[r2SCAN+rVV10] Pm-3m ThRh3 (100) with a P4/mmm MnPt (001) overlayer: work of separation W_sep = 5.37 J/m², d_min (film–substrate) = 2.61 Å, ΔΦ (MnPt relative to ThRh3) = -0.48 eV
[r2SCAN+rVV10] Fm-3m Ar (110) with a C2/m TiO (001) overlayer (remark: this method failed a lab check: work of separation): work of separation W_sep = 0.186 J/m²
[r2SCAN+rVV10] Pmn2_1 Cu3AsS4 (110) with an I4_1/amd ScVO4 (110) overlayer: work of separation W_sep = 0.33 J/m², d_min (film–substrate) = 2.07 Å, interfacial dipole = 0.22 eV
[r2SCAN+rVV10] Pnma Ca3AsN (100) with a Cmce BaB2Se6 (001) overlayer: work of separation W_sep = 0.630 J/m², d_min (film–substrate) = 2.88 Å
[r2SCAN+rVV10] Pbcn AlTaO4(010) on P42/mnm GeO2(100), fit 2: work of separation W_sep = 0.667 J/m², d_min (film–substrate) = 1.79 Å, interfacial dipole = -0.403 eV
[r2SCAN+rVV10] P6/mmm TaB2(0001) on Cmc21 Si2N2O(110) (remark: this method failed a lab check: work of separation): work of separation W_sep = 2.63 J/m²
[r2SCAN+rVV10] R-3m NaTlO2(10-14) on F-43m ScAuSn(100): work of separation W_sep = 1.40 J/m², d_min (film–substrate) = 1.99 Å
[r2SCAN+rVV10] Fd-3m La2Hf2O7(110) on Pnma YScO3(100): work of separation W_sep = 1.17 J/m², d_min (film–substrate) = 2.13 Å, interfacial dipole = -0.118 eV
[r2SCAN+rVV10] I4_1/a CaMoO4 (112) with a P-1 Ca2V2O7 (101) overlayer: work of separation W_sep = 0.734 J/m², d_min (film–substrate) = 2.34 Å, interfacial dipole = -0.948 eV
[r2SCAN+rVV10] P4/mmm MnPd(001) on R-3m CuAlO2(01-12) (remark: this method failed a lab check: work of separation): work of separation W_sep = 1.46 J/m²
[r2SCAN+rVV10] Si-terminated La2SiO5 (010) (X1 oxyorthosilicate type)/Cr (110) interface (remark: the interface didn't stay intact; this method failed a lab check: a work of adhesion's change between two substrates): work of separation W_sep = 1.42 J/m², Wad (capped at 2γ_metal) = 1.42 J/m², wetting angle = 123 deg
[r2SCAN+rVV10] HfO2 (−111) (baddeleyite structure)/Ag (111) interface (remark: this method failed a lab check: a work of adhesion's change between two substrates): work of separation W_sep = 0.75 J/m², Wad (capped at 2γ_metal) = 0.75 J/m², wetting angle = 113 deg